First-principles data

* letovicite (H13N3O8S2): HSE06 hybrid DFT calculated band-gap energy 7.47 eV
* O15Sn4Zr5 (P-1, no. 2): r2SCAN meta-GGA atomic volume 13.3 Å3/atom
* Ga2In2Se3Te (Cm, no. 8): HSE06+D3(BJ) incompressibility 34 GPa
* SbScTe3 (R-3m, no. 166), temperature: 300: Boltzmann equation in PET-MAD, on a structure that the potential relaxed and DFT didn't average phonon thermal conductivity at 300 K from Boltzmann transport with an ML potential 1.56 W/mK, direction-averaged LTC in the isotopically pure limit at 300 K (MLP-based phonon BTE) 1.57 W/mK, mode-averaged relative phonon linewidth ⟨Γ/ω⟩ (MLFF + BTE, 300 K) 2.73 %, off-diagonal share of the lattice thermal conductivity at 300 K in an MLIP-based BTE calculation 6.66 %, four-phonon scattering fraction for heat-carrying phonons at 300 K (BTE, MLIP) 7.7 %, phonon MFP at 50% of cumulative κL at 300 K from the Boltzmann transport equation with an MLIP 28.2 nm
* Ga2SiTe (I-42d, no. 122), free holes: r2SCAN + SOC (remark: The undoped crystal's own electrons and holes change the coefficient by 10 μV/K or more up to 10¹⁸ per cm³ at 900 K, and the second set's often at heavier doping and lower temperature too. Those values hang on the gap, and on giving electrons and holes the same relaxation time. r2SCAN usually makes a gap too narrow. HSE06 gives these bands a gap of 1.28 eV) (S²σ/τ)_max at T = 300 K 7.2 ×10¹⁰ W/(m K² s), (S²σ/τ)_max at T = 600 K 27 ×10¹⁰ W/(m K² s), (S²σ/τ)_max at T = 900 K 55 ×10¹⁰ W/(m K² s)
* Ca4S5Sn (I4/mmm, no. 139): r2SCAN meta-GGA E(VB) − E(VB−1) 2.81 eV
* O2S2Sc3 (C2/m, no. 12): r2SCAN meta-GGA absolute value of eQV_zz/h at the sulfur nucleus 1.62 MHz, highest nuclear quadrupole resonance frequency of sulfur 0.859 MHz
* Ba2ZnO3 (Pnma): derived from the RPA on the volume (on r2SCAN's orbitals) density calculated in the random-phase approximation 6.28 g/cm3